Calculated properties

With HSEsol, we obtain for Ag1 K1 Se1 (P6_3/mmc) a total magnetic moment of 0.00 μB per formula unit.
Calculations on Cu3 O6 Sr2 Y1 (P4/mmm) with r2SCAN+U yield a net magnetic moment of 0.00 μB per formula unit.
With DFT (r2SCAN), we obtain for Be5 Si1 Zr3 (P-6m2) a net moment of 0.00 μB/formula unit.
Calculations on As2 Cr1 Mn1 (Pmn2_1) with OFR2 yield a magnetic moment per formula unit of 1.02 μB.
With r2SCAN+D4, we obtain for Sb2TeSe2 (Pnma) a total magnetic moment of 0.00 μB/formula unit.
Calculations on Ca1 K1 O4 P1 (P3m1) with r2SCAN+rVV10 yield a total spin moment of 0.00 μB per formula unit.
Calculations on As4 Ga2 Mg1 Si1 (I-4) with r2SCAN+rVV10 yield a magnetic moment of 0.00 μB per formula unit.
With DFT (r2SCAN), we obtain for In1 Pd6 W1 (P4/mmm) a total magnetic moment of 0.73 μB/formula unit.